Simulation summary

| Formula | Space group | Case | Functional | Remark | Result |
|---|---|---|---|---|---|
| YScSe3 | C2/m | Br replacing Se, Wyck. 4i, x/a = 0.25, y/b = 0, z/c = 0.74 | r²SCAN+rVV10 with HSE06 band edges | - | trap level Et − Ev (+1/0) 1.43 eV; donor ionization energy (+1/0) 0.01 eV |
| beta-Rb2C2O4 (010) surface | - | RbO-terminated, with C beneath, from the bulk band edges | r2SCAN meta-GGA | - | E_vac − E_CBM 1.76 eV |
| orthorhombic ZnSiN2 | Pna21 | Al on Si's site | HSE06 hybrid DFT | further charges may be stable | zero-phonon line (ZPL) for electron capture at q = 0 4.36 eV; structural relaxation energy after a defect of charge 0 captures an electron 0.58 eV; avg. phonon energy (e⁻ capture at q = 0) 74 meV; lower bound on the Huang–Rhys factor S for electron capture in charge state 0 7.9; classical activation energy for non-radiative electron capture by a centre of charge 0 6.14 eV; vertical emission energy for radiative electron capture by the 0 state 3.78 eV |
| Cd5OSe4 | I-4m2 | - | HSE06 hybrid DFT | - | minimum optical phonon frequency ω_min at the Γ point (imaginary modes negative) 32.58 cm-1 |
| PdV2Te6 | C2/m | 2D slab, 1 layer thick | rVV10 | - | D(E) averaged from about 0.2 eV below to about 0.2 eV above EF 0.633 states/eV per atom; spin polarization P close to the Fermi level 42.27 %; largest atomic spin magnetic moment 1.351 μ_B |
| Sc2PdAl8 | P4/mmm | - | r2SCAN meta-GGA | - | shear modulus of elasticity 70.3 GPa; Young's modulus 171 GPa; Poisson's ratio 0.21; ρ_calc 3.63 g/cm^3; inverse volume compressibility 99.6 GPa; universal anisotropic index 0.12 |
| CsGa3(SeO3)2F6 | P6_3mc | - | r2SCAN meta-GGA | - | Se–O nearest-neighbor distance 1.70 Å; Ga–O nearest-neighbor distance 1.89 Å; Ga–F nearest-neighbor distance 1.93 Å; Cs–F nearest-neighbor distance 3.17 Å |
| Rb2Cu2PuS4 | C2/m | - | r2SCAN meta-GGA | - | calculated smallest direct gap 0.34 eV |
| Li2LaCeS4 | P2/m | - | r2SCAN meta-GGA | - | valence band effective density of states Nv at 300 K 1.4e+21 cm⁻³; energy offset ΔE to the next same-spin valence band 1.83 eV; energy separation between the spin-up and spin-down valence-band maxima 1.87 eV |
| Ag2V3TeS6 | Pm | - | r2SCAN meta-GGA | - | elastic tensor component C44 25.5 GPa; elastic tensor component C55 51.8 GPa; elastic tensor component C66 25.8 GPa; elastic tensor component C15 0.3 GPa; elastic tensor component C25 -0.6 GPa; elastic tensor component C35 1.3 GPa |
| 1T-VSe2 | - | uniaxial strain ∥ [0001]: -1% | HSE12s | - | calculated Eg 0.00 eV |
| CsCdFe2Cl8 | P-1 | - | r²SCAN+U+rVV10 | - | energy above hull (E_hull) 58 meV atom⁻¹; ρ_calc 3.31 g/cm^3 |